- LiIrSSe (space group R3m, #160): MS-PBEl hole effective mass mh* harmonically averaged over directions 1.047 m₀
- TiNiCu2 (space group P4/nmm): GGA-PBEsol bulk modulus K 170 GPa
- InAs0.3125P0.6875/In0.6875Ga0.3125As on InP(001): HSE06 with spin–orbit coupling conduction-band offset (In₀.₆₈₇₅Ga₀.₃₁₂₅As minus InAs₀.₃₁₂₅P₀.₆₈₇₅) -0.261 eV, valence-band offset (InAs₀.₃₁₂₅P₀.₆₈₇₅ minus In₀.₆₈₇₅Ga₀.₃₁₂₅As) -0.282 eV, computed energy gap of InAs₀.₃₁₂₅P₀.₆₈₇₅ 1.020 eV, computed energy gap of In₀.₆₈₇₅Ga₀.₃₁₂₅As 0.477 eV
- Ni(VO)₂(PO₄)₂ (space group P2₁/c, #14), at a temperature of 300 K: r2SCAN+U lattice heat conductivity 5.3 W/(m K), isotopically pure lattice thermal conductivity 5.3 W/(m K), lattice thermal conductivity including grain-boundary scattering (100 nm grains) 3.7 W/(m K), lattice thermal diffusivity αL 2.2 mm²/s, isochoric heat capacity Cv 2.44 MJ/(m³ K), anharmonic phonon line width in % of frequency (heat-capacity-weighted average) 1.7